Simulation summary

DFT-HSE06 run on CoLaBaS4 (I4mm) finished: V/N = 22.7 Å³ per atom
DFT (LDA) run on ordered Sn0.4375Ge0.5625 (P3m1) (remark: doubtful: it includes the strain energy of another functional's geometry) finished: ΔEf = 0.08 eV atom⁻¹